Crystal; Symmetry; Functional; Result
ScAgSe2; P212121; HSE; "volume of the unit cell 358.9 Å³; number of atoms in the cell 16; volume per atom 22.43 Å³"
cubic BaTiO3; Pm-3m; N12; "volume of the unit cell 62.35 Å³; number of atoms in the cell 5"
tetragonal GaCr₂; I4/mmm; r²SCAN; "volume of the unit cell 81.42 Å³; number of formula units Z 2"
spinel Mn₂ZnO₄; -; HSE; "volume of the unit cell 302.7 Å³; number of formula units Z 4"
rhombohedral Al₂Ga₃P₂Sb₃; R3m; HSE; "volume of the unit cell (hexagonal axes) 760.2 Å³; number of atoms in the cell 30"
monoclinic In₂FeTe₄; Cm; r²SCAN; "volume of the unit cell 1450 Å³; number of atoms in the cell 42"
La2GaGe; Fm-3m; GGA-PBEsol; "volume of the unit cell 406.4 Å³; number of atoms in the cell 16"
cubic CuAgLa₂; Fm3̄m; MACE-MPA-0 (machine-learned potential); "volume of the unit cell 423.1 Å³; number of atoms in the cell 16"